r2SCAN+rVV10 predicts that PuBr$_3$F (P1) has an occupation n_2p per F atom of 5.4 and an occupied F 2p band center relative to the valence band maximum of -4.63 eV.
r2SCAN+rVV10 gives C$_8$H$_{18}$N$_4$O$_6$ (P2$_1$/c) an occupation n_2p per N atom of 3.6 and an occupied N 2p band center relative to the valence band maximum of -4.57 eV.